HSE06 hybrid DFT gives HfMn₅O₆ (P6̄) (remark: not the ground state) a conventional cell volume (Z = 1) of 144.3 Å³. HSE06+D3 gives BaF₄Sn (P4/nmm) a volume of the unit cell (12 atoms) of 202.0 Å³. DFT (PBEsol) gives SeYb (Pm3̄m) a volume of the conventional unit cell of 44.40 Å³ and a number of atoms in the cell of 2. rev-vdW-DF2 predicts that h-BN has a cell volume V of 35.72 Å³, a number of formula units Z of 2 and a volume per atom of 8.931 Å³. r2SCAN meta-GGA gives GeSiTi₂ (Pmma) a unit cell volume of 139.9 Å³, a number of atoms in the cell of 8 and a volume per atom of 17.49 Å³. DFT (PBEsol) gives PtRh₅ (Cmmm) a unit-cell volume (Z = 2) of 165.0 Å³. r2SCAN meta-GGA predicts that Sr2P (Fd-3m) has a cell volume V of 2023 Å³ and a number of atoms in the cell of 48. BEEF-vdW gives MgOZr₃ (Pm3̄m) a unit cell volume of 92.84 Å³ and a number of atoms in the cell of 5.